At the r2SCAN with HSE06 band edges level, the point defect Li_i in silicon carbide (SiC) (space group P3m1) (under the most favorable growth conditions for the defect) shows a formation energy with Fermi level at valence band top (charge +1) of -0.08 eV and a formation energy with Fermi level at valence band top (charge 0) of 2.50 eV. According to r2SCAN shifted to the HSE06 gap, Cu3InTiSe4 (space group P21/m) has a refractive index at long wavelengths of 2.91, an electronic permittivity of 8.45, a refractive index at 589 nm of 3.49, a birefringence at long wavelengths of 0.258, a birefringence at 589 nm of 0.377 and an onset of direct absorption at 1 per μm of 2.23 eV.